Computed values

With r2SCAN, we obtain for Sr6ScGa(BO3)6 (R-3) a size of the Sc NMR quadrupolar coupling C_Q of 7.95 MHz, a max. NQR freq. (Sc) of 1.70 MHz, an electric field gradient V_zz at Ga of 0.28 ×10²¹ V/m², an electric field gradient asymmetry η at the gallium nucleus of 0.00, a size of the Ga NMR quadrupolar coupling C_Q of 1.16 MHz and a max. NQR freq. (Ga) of 0.578 MHz.